DFT results

With SevenNet-l3i5 (machine-learned potential), we obtain for ScCu₂GaO₄ (space group P-3m1) a cell volume V (8 atoms) of 97.46 Å³.
With r2SCAN meta-GGA, we obtain for Zr3Cr8Al (space group P1) a unit cell volume of 196.3 Å³, a number of formula units Z of 1 and a volume per atom of 16.36 Å³.
Calculations on TaNb₃As₂Bi₂ (space group Pmm2) with r2SCAN meta-GGA yield a unit cell volume of 162.4 Å³ and a number of formula units Z of 1.
With HSE06 hybrid DFT, we obtain for HfPd₂ (space group Fmmm) a unit-cell volume (Z = 4) of 202.9 Å³.
With r2SCAN+rVV10, we obtain for PdI₄Br (space group Amm2) a volume of the conventional unit cell (Z = 2) of 405.4 Å³ and a volume per atom of 33.78 Å³.
Calculations on ScNiP (space group F-43m) with DFT (PBEsol) yield a unit-cell volume of 177.2 Å³, a number of atoms in the cell of 12 and a volume per atom of 14.77 Å³.
Calculations on Hg₄Se₂STe (space group Pm) with rVV10+U yield a conventional cell volume of 254.3 Å³ and a number of atoms in the cell of 8.
Calculations on PbHgZn₂Te₄ (space group Cm) with PET-OMat-S (machine-learned potential) yield a volume of the conventional unit cell of 546.7 Å³ and a number of formula units Z of 2.
Calculations on CaY₈ (space group I4/mmm) with PET-MAD-S 1.6 (machine-learned potential) yield a unit-cell volume (Z = 2) of 610.3 Å³.
With r2SCAN meta-GGA, we obtain for Zn2Al2O5 (space group P21) a cell volume (72 atoms) of 726.5 Å³.
Calculations on OsGaIn (space group I4mm) with PET-OMat-S (machine-learned potential) yield a volume of the conventional unit cell (6 atoms) of 101.3 Å³.
With r2SCAN meta-GGA, we obtain for CaAuN (space group P42/mmc) a unit cell volume (6 atoms) of 105.7 Å³ and a volume per atom of 17.61 Å³.